First-principles data

1. LiCd2InTe2Se2 [Fmm2]: N12 volume of the conventional unit cell 970.0 Å³, number of formula units Z 4
2. cotunnite (lead chloride) [Pnma]: PET-OMAD-S (machine-learned potential) volume of the conventional unit cell 307.7 Å³, number of formula units Z 4
3. lithium osmium fluoride LiOsF6 [R-3]: r2SCAN volume of the conventional unit cell (hexagonal axes, 24 atoms) 300.7 Å³
4. stephanite (Ag5SbS4): PBE0 volume of the conventional unit cell 874.4 Å³, number of atoms in the cell 40, volume per atom 21.86 Å³